Computed values

crystal; space group; theory; result
C₂MoTi; R3̄m; r²SCAN; "cell volume V (hexagonal axes, 12 atoms) 122.0 Å³; volume per atom 10.17 Å³"
CsPt₂Te₃; R3̄m; r²SCAN; "cell volume V (hexagonal axes) 1220 Å³; number of formula units Z 6"
cubic strontium titanium oxide; -; PBEsol; "cell volume V 59.27 Å³; number of formula units Z 1; volume per atom 11.85 Å³"
BaCaMgTe₃; Cmcm; PET-OMat-S (machine-learned potential); "cell volume V 850.7 Å³; number of atoms in the cell 24"